First-principles data

TiSiO4 [P2] by PBEsol → conventional cell volume (Z = 3) 286.7 Å³, volume per atom 15.93 Å³
InB6As7 [R3] by WC → conventional cell volume (hexagonal axes, 42 atoms) 639.5 Å³
Cd3ZnSTe3 [Amm2] by BEEF-vdW → conventional cell volume 523.3 Å³, number of formula units Z 2, volume per atom 32.71 Å³
TaNb2Mo4 [R3m] by PBEsol → conventional cell volume (hexagonal axes) 350.1 Å³, number of atoms in the cell 21, volume per atom 16.67 Å³
magnesite (MgCO3) [R-3c] by PET-OMAD-S (machine-learned potential) → conventional cell volume (hexagonal axes) 279.2 Å³, number of formula units Z 6
FrSm63 [Fm-3m] by PBEsol → conventional cell volume (256 atoms) 8192 Å³, volume per atom 32.00 Å³
LaAsO4 [I4_1/amd] by PBEsol → conventional cell volume (Z = 4) 355.4 Å³
YScAs [P4/nmm] by PET-OMAD-S (machine-learned potential) → conventional cell volume (Z = 2) 129.1 Å³, volume per atom 21.52 Å³
ZrHfSi2 [P21/m] by PBEsol → conventional cell volume (8 atoms) 136.0 Å³, volume per atom 17.00 Å³
NaCuF6 [R-3] by r²SCAN → conventional cell volume (hexagonal axes, 24 atoms) 299.8 Å³
SbI3F8 [P-1] by PBE+D3(BJ) → conventional cell volume (Z = 1) 268.6 Å³
YInAl2As4 [P4/mmm] by CHGNet 0.3.0 (machine-learned potential) → conventional cell volume 176.6 Å³, number of formula units Z 1
Ba2O(O2) [P4/mmm] by r²SCAN → conventional cell volume (Z = 1) 95.95 Å³
PrPt6B2 [P6/mmm] by r²SCAN → conventional cell volume 149.0 Å³, number of formula units Z 1, volume per atom 16.56 Å³
TiTa2C3 [I4/mmm] by r²SCAN → conventional cell volume (Z = 2) 129.8 Å³, volume per atom 10.82 Å³
InGa6N7 [R3] by PBEsol → conventional cell volume (hexagonal axes, Z = 3) 499.5 Å³, volume per atom 11.89 Å³